Computed values

HfSn(BO₃)₂ (R3̄) | DFT (r2SCAN) | energy above hull (E_hull) 68 meV per atom | cohesive energy of the solid 6.55 eV/atom | ρ 5.72 g/cm^3 | formation energy with SOC -2.641 eV/atom
ZnSe (R3m), +1% biaxial strain in the (0001) plane | PBEsol+D3(BJ) | computed electronic band gap 1.05 eV [experiment: unstrained ZnSe (F-43m): band gap 2.69 eV]
Sc6Rh7Al16 (Fm-3m) | DFT (r2SCAN) | total e–ph coupling constant 0.39 | share of the total EPC constant due to the three lowest-frequency phonon branches 21 % | superconducting transition temperature 0.24 K | Tc (anisotropic) 0.33 K | McMillan Tc 0.28 K | superconducting transition temperature from the Allen–Dynes formula 0.29 K
YCuIn (Pmma) | DFT (r2SCAN) | spectral width of the hyperbolic regime 0.00 eV | interband ε2 averaged over 800–2500 nm 40
Ga₂Al₃As₅ (Imm2) | DFT (r2SCAN) | cell volume per atom 22.8 Å³ per atom
ZrCu₂Zn₁₀ (Fmmm) | DFT (r2SCAN) | magnitude of the Cu quadrupole coupling constant 8.45 MHz | maximum copper nuclear quadrupole resonance (NQR) frequency 4.69 MHz
rhombohedral bismuth iron oxide | HSE06, on the structure from r²SCAN+U+rVV10 | high-frequency dielectric constant ε∞ 6.43
MgRuPtGa (F4̄3m), 99Ru Mössbauer spectrum | DFT (r2SCAN) | Ru Mössbauer shift δ (w.r.t. Ru metal) -0.69 mm/s | nuclear quadrupole coupling constant of ruthenium 0.00 mm/s